{"compound": "Y2Mo3O12 (yttrium molybdate)", "space_group": "Pba2, orthorhombic", "method": "r2SCAN", "calculated non-polar reference's band gap [eV]": 4.26}